First-principles data

crystal & symmetry & functional & result \\
\hline
Au2CuAl & P4/mmm & r²SCAN & electrons per atom (filled shells, Au 5d) 9.7; band centre from the Fermi level (filled shells, Au 5d) -5.44 eV; electrons per atom (filled shells, Cu 3d) 9.8; band centre from the Fermi level (filled shells, Cu 3d) -2.74 eV; electrons per atom (filled shells, Al 3p) 2.6; band centre from the Fermi level (filled shells, Al 3p) -4.60 eV \\
ordered Hf0.5Ti1.5Mn & P4/mmm, tetragonal & r²SCAN & electrons per atom (filled shells, Hf 5d) 3.3; band centre from the Fermi level (filled shells, Hf 5d) -1.43 eV; electrons per atom (filled shells, Ti 3d) 2.9; band centre from the Fermi level (filled shells, Ti 3d) -1.52 eV; electrons per atom (filled shells, Mn 3d) 5.8; band centre from the Fermi level (filled shells, Mn 3d) -2.19 eV \\
SrMg3Ag9 & C2/m & r²SCAN & electrons per atom (filled shells, Ag 4d) 9.9; band centre from the Fermi level (filled shells, Ag 4d) -4.96 eV \\
Sr2Pd3GaGe4 & P-4m2, tetragonal & r²SCAN & electrons per atom (filled shells, Pd 4d) 9.3; band centre from the Fermi level (filled shells, Pd 4d) -3.46 eV; electrons per atom (filled shells, Ga 4s) 1.1; band centre from the Fermi level (filled shells, Ga 4s) -6.80 eV; electrons per atom (filled shells, Ga 4p) 2.2; band centre from the Fermi level (filled shells, Ga 4p) -4.02 eV \\
Y3AgIn3Ge2 & P-62m, hexagonal & r²SCAN & electrons per atom (filled shells, In 5p) 2.2; band centre from the Fermi level (filled shells, In 5p) -3.40 eV; electrons per atom (filled shells, Ge 4s) 1.3; band centre from the Fermi level (filled shells, Ge 4s) -8.91 eV; electrons per atom (filled shells, Ge 4p) 3.0; band centre from the Fermi level (filled shells, Ge 4p) -2.97 eV \\
C2H5N4O3PZn & P21/c & r2SCAN+rVV10 & electrons per atom (filled shells, Zn 3d) 9.9; band centre from the valence band top (filled shells, Zn 3d) -4.21 eV; electrons per atom (filled shells, C 2p) 2.0; band centre from the valence band top (filled shells, C 2p) -5.29 eV; electrons per atom (filled shells, P 3p) 1.5; band centre from the valence band top (filled shells, P 3p) -5.50 eV \\
Ca2TiIr3Ge4 & P-4m2, tetragonal & r²SCAN & electrons per atom (filled shells, Ti 3d) 2.9; band centre from the Fermi level (filled shells, Ti 3d) -1.69 eV; electrons per atom (filled shells, Ir 5d) 8.2; band centre from the Fermi level (filled shells, Ir 5d) -2.99 eV; electrons per atom (filled shells, Ge 4s) 1.5; band centre from the Fermi level (filled shells, Ge 4s) -9.24 eV \\
ScHfAg6 & Pmm2, orthorhombic & r²SCAN & electrons per atom (filled shells, Sc 3d) 1.9; band centre from the Fermi level (filled shells, Sc 3d) -2.15 eV; electrons per atom (filled shells, Hf 5d) 3.2; band centre from the Fermi level (filled shells, Hf 5d) -2.39 eV; electrons per atom (filled shells, Ag 4d) 9.8; band centre from the Fermi level (filled shells, Ag 4d) -5.27 eV \\
Ni2FeSbO6 & R3, rhombohedral & r2SCAN+U & electrons per atom (filled shells, Sb 5p) 1.0; band centre from the valence band top (filled shells, Sb 5p) -5.24 eV; electrons per atom (filled shells, O 2p) 5.1; band centre from the valence band top (filled shells, O 2p) -3.10 eV \\
Ni5SnB & P4/mmm, tetragonal & r²SCAN & electrons per atom (filled shells, Ni 3d) 8.9; band centre from the Fermi level (filled shells, Ni 3d) -1.82 eV; electrons per atom (filled shells, Sn 5s) 1.4; band centre from the Fermi level (filled shells, Sn 5s) -8.78 eV; electrons per atom (filled shells, Sn 5p) 3.0; band centre from the Fermi level (filled shells, Sn 5p) -4.52 eV \\
LiLaTl2 & Fm-3m, cubic & r²SCAN & electrons per atom (filled shells, La 5d) 2.3; band centre from the Fermi level (filled shells, La 5d) -2.43 eV; electrons per atom (filled shells, La 4f) 0.2; band centre from the Fermi level (filled shells, La 4f) -0.99 eV; electrons per atom (filled shells, Tl 6s) 1.4; band centre from the Fermi level (filled shells, Tl 6s) -6.65 eV \\
Gd5Au2Sb & I4/mcm & r²SCAN & electrons per atom (filled shells, Gd 5d) 2.2; band centre from the Fermi level (filled shells, Gd 5d) -1.91 eV; electrons per atom (filled shells, Gd 4f) 7.0; band centre from the Fermi level (filled shells, Gd 4f) -5.79 eV; electrons per atom (filled shells, Au 5d) 9.5; band centre from the Fermi level (filled shells, Au 5d) -5.14 eV \\